Computed values

1. Mg6IrGe2H6 [P-3m1, #164]: r²SCAN calculated density 4.00 g/cm³, E_coh 2.93 eV per atom, Fermi-level density of states 0.148 per eV per atom
2. cadmium metastannate (CdSnO3) [R3c, #161]: r²SCAN calculated density 7.48 g/cm³, energy above the convex hull of competing phases 17 meV per atom, E_coh 4.20 eV per atom [experiment: CdSnO3 (perovskite type, Pnma): density = 7.615 g/cm³ (X-ray cell volume)]
3. bromine pentafluoride (BrF5) [Cmc2_1, #36]: r2SCAN+rVV10 calculated density 3.39 g/cm³, E_coh 2.02 eV per atom [experiment: density = 3.09 g/cm³ (212 K)]
4. Ca2AcHF6 [Imm2, #44]: GGA-PBEsol calculated density 5.35 g/cm³
5. Hg7Sb2OF14 [P1], no spin: r²SCAN calculated density 6.47 g/cm³, E_coh 2.74 eV per atom
6. GaAsTe [P2_1, #4]: rev-vdW-DF2 calculated density 5.36 g/cm³, energy above the convex hull of competing phases 78 meV per atom
7. Li3Y3FeSb2 [P-62m, #189]: GGA-PBE calculated density 4.87 g/cm³, energy above the convex hull of competing phases 110 meV per atom, E_coh 3.55 eV per atom, Fermi-level density of states 0.65 per eV per atom
8. delafossite KCeS2: r²SCAN calculated density 3.55 g/cm³, energy above the convex hull of competing phases -147 meV per atom, E_coh 4.84 eV per atom